Calculated properties

DFT (r2SCAN) run on RhNb in P4/mmm, tetragonal finished: bare Drude plasma energy = 7.70 eV, position of the lowest plasmon resonance = 9.88 eV, percentage of solar radiation absorbed by an opaque slab = 33 %, visible light transmittance of a 10 nm film = 12 %, energy width ΔE of the hyperbolic window = 0.00 eV, mean imaginary dielectric constant ε₂ due to interband transitions at wavelengths of 800 to 2500 nm = 24
BLYP run on CsHPtF6 in C2, Fe substituting for Pt, 1 in 4 finished: total spin magnetic moment of the cell = 4 μ_B, maximum spin magnetic moment on a single atom = 3.132 μ_B
DFT (r2SCAN) run on Ti3SnO8 in P2 (remark: signs depend on the cell's orientation) finished: SHG tensor component d22 = -6.95 pm/V, SHG tensor component d14 = -2.90 pm/V, SHG tensor component d16 = -1.80 pm/V, SHG tensor component d23 = -1.75 pm/V
r2SCAN+rVV10 run on Th₃SbAs₃ in P4̄, tetragonal finished: magnetic moment = 0.00 μ_B/atom
DFT (r2SCAN) run on CoPSe in P21/c finished: Pugh's ductility index (B/G) = 1.27, compressional wave velocity = 6.74 km/s, shear sound velocity = 4.17 km/s, mean sound velocity vm = 4.60 km/s, Debye temp. = 557 K, minimum lattice thermal conductivity = 1.4 W/m-K
DFT (r2SCAN) run on InRhRu₂Sc₄ in R3̄m, rhombohedral finished: principal EFG component Vzz at the Ru site = -2.82 ×10²¹ V/m², Ru quadrupolar asymmetry parameter ηQ = 0.00, Ru quadrupolar coupling magnitude = 31.4 MHz, highest nuclear quadrupole resonance frequency of ruthenium = 9.41 MHz, principal EFG component Vzz at the Rh site = 2.81 ×10²¹ V/m², Rh quadrupolar asymmetry parameter ηQ = 0.00
DFT (r2SCAN) run on IrZr₂ in Pnma, orthorhombic, 193Ir Mössbauer parameters finished: Ir isomer shift δ (vs. Ir metal) = 2.44 mm/s
r2SCAN with spin–orbit coupling run on ScNiSi3 in Cmmm (remark: The undoped crystal's own electrons and holes change the coefficient by 10 μV/K or more up to 10²¹ per cm³ at 300 K, up to 10²¹ at 600 K and up to 10²¹ at 900 K, and the second set's often at heavier doping and lower temperature too. Those values hang on the overlap, and on giving electrons and holes the same relaxation time) finished: undoped electrical conductivity over relaxation time along the a axis at room temperature = 470 ×10¹⁸ per Ω m s, undoped electrical conductivity over relaxation time along the a axis at 600 K = 470 ×10¹⁸ per Ω m s, undoped electrical conductivity over relaxation time along the a axis at 900 K = 470 ×10¹⁸ per Ω m s, ratio of b-axis electrical conductivity to relaxation time at room temperature without doping = 140 ×10¹⁸ per Ω m s, ratio of b-axis electrical conductivity to relaxation time at 600 K without doping = 130 ×10¹⁸ per Ω m s, ratio of b-axis electrical conductivity to relaxation time at 900 K without doping = 130 ×10¹⁸ per Ω m s
r2SCAN+rVV10 run on MgSiAs₂(001) (I4̄2d)/NdN(100) (Fm3̄m) finished: work of interfacial separation = 1.38 J m⁻², shortest interatomic distance across the interface = 1.93 Å, interface dipole potential = 1.88 eV
r2SCAN+rVV10 run on amorphous GaSe (atomic ratio Ga:Se = 28:72) (remark: a learned potential made the glass; this method failed its lab check; its conductivities tend to be low) finished: AF thermal conductivity at 600 K = 0.174 W/m-K
optB88-vdW run on fluorite-type Sn₂Pt, (111) in-plane biaxial strain of +1.5% finished: D(E) averaged from about 0.2 eV below to about 0.2 eV above EF = 0.391 states/eV per atom, mean Fermi velocity ⟨vF⟩ = 8.612 10⁵ m/s, strain-induced change in total energy = 3.499 meV atom⁻¹, mean in-plane stress σ∥ (positive = tensile) = 1.496 GPa
G0W0 from r2SCAN run on hexagonal TaSi₂ finished: τe at 2 eV (G₀W₀) = 16.4 fs, mean free path for inelastic scattering of 2 eV electrons at the G0W0 level = 5.4 nm, mean free path for inelastic scattering of 5 eV electrons at the G0W0 level = 1.3 nm, G0W0 quasiparticle lifetime of holes 2 eV below the Fermi level = 14.2 fs, inelastic scattering length of holes at 2 eV in the G0W0 approximation = 4.5 nm
DFT (r2SCAN) run on Cu₂Pd₁₀La in Fmmm, orthorhombic finished: Cu 3d electron count per atom (filled states) = 9.7, centre of gravity of the occupied Cu 3d states with respect to the Fermi energy = -2.26 eV
DFT (r2SCAN) run on AlTi₅ in P6̄2m, hexagonal finished: shear modulus of elasticity = 67.6 GPa, E = 171 GPa, Poisson's ratio = 0.26, mass per unit volume = 4.36 g cm⁻³, bulk modulus under hydrostatic loading = 120 GPa, elastic anisotropy index Aᵁ = 0.00
hybrid DFT (HSE06) run on C₄H₆N₄O₂ in Cmcm, orthorhombic finished: calculated smallest direct band-gap energy Eg,dir = 6.55 eV, calculated band gap with SOC = 6.43 eV
hybrid DFT (HSE06) run on TaMg₂N₃ in Cmc2₁, orthorhombic finished: magnetic moment = 0.00 μ_B/atom